Computed values

Pm-3m RuAl(110) on Pna21 BeSiN2(010) | r2SCAN+rVV10 | closest atomic contact across the interface: 1.94 Å | interface dipole: 0.0225 eV
Ti3Al(10-10) on AlSb(110) | r2SCAN+rVV10 | closest atomic contact across the interface: 2.54 Å | interface dipole: -0.0683 eV
CdCl2(0001) on Si(111) | r2SCAN+rVV10 | closest atomic contact across the interface: 3.68 Å
Cd(0001) on Bi2Te3(0001) | r2SCAN+rVV10 | closest atomic contact across the interface: 3.13 Å | interface dipole: -0.298 eV
P63/mmc Co(0001) on P-4m2 InGaAs2(100) [zincblende (110)] | r2SCAN+rVV10 | closest atomic contact across the interface: 2.38 Å | interface dipole: 0.741 eV
P-3m1 HfTe2(0001) on Pnma Ca3AsN(110) | r2SCAN+rVV10 | closest atomic contact across the interface: 3.11 Å | interface dipole: 2.22 eV
P-6m2 NbN(10-10) on R-3m NaTlO2(10-14) | r2SCAN+rVV10 | closest atomic contact across the interface: 1.85 Å | interface dipole: 1.69 eV
R-3m PdCoO2(01-12) on Cmce KO(110) | r2SCAN+rVV10 | closest atomic contact across the interface: 1.94 Å | interface dipole: 2.71 eV
LiB3O5(100) on cubic C(110) | r2SCAN+rVV10 | closest atomic contact across the interface: 1.46 Å
MoSi2(001) on Cs2PbCl6(100) | r2SCAN+rVV10 | closest atomic contact across the interface: 2.13 Å | interface dipole: -0.200 eV
ZnAl2O4(100) on tetragonal HfO2(001) | r2SCAN+rVV10 | closest atomic contact across the interface: 1.82 Å
La10Si8O3(10-10) on SiO2(100) [I-42d] | r2SCAN+rVV10 | closest atomic contact across the interface: 1.77 Å
Fd-3m LiZn(100) on R-3m BaSiF6(10-10) | r2SCAN+rVV10 | closest atomic contact across the interface: 1.86 Å | interface dipole: 0.67 eV
VTc(100) on Te(10-10) | r2SCAN+rVV10 | closest atomic contact across the interface: 2.67 Å | interface dipole: -0.674 eV
SmRh(100) on GaO2H(100) | r2SCAN+rVV10 | closest atomic contact across the interface: 2.38 Å | interface dipole: 0.27 eV
cubic ZnS(100) on rhombohedral LaAlO3(01-12), fit 3 | r2SCAN+rVV10 | closest atomic contact across the interface: 1.88 Å